As measured, unstrained ZrN (Fm-3m) has an electron–phonon coupling constant of 0.67. As measured, unstrained ZrN (cubic (A1), Fm-3m) has a resistivity of 13.6 μΩ cm. As measured, unstrained ZrN (fcc, Fm-3m) has a resistivity of 21 μΩ cm. According to PBEsol, rocksalt ZrN (Fm-3m, no. 225) (uniaxially strained by +2.4% along [001]) has a phonon-limited basal-plane resistivity at 300 K of 11.31 μΩ-cm, a phonon contribution to the c-axis resistivity at 300 K of 15.06 μΩ-cm, a λ_ep of 0.736 and an electronic mean free path at T = 300 K of 5.577 nm.

At the r2SCAN level, ZnHfMg (I4mm, no. 107) shows a phonon-limited basal-plane resistivity at 300 K of 16.72 μΩ-cm, a phonon contribution to the c-axis resistivity at 300 K of 55.69 μΩ-cm, a λ_ep of 0.353 and an electronic mean free path at T = 300 K of 6.534 nm.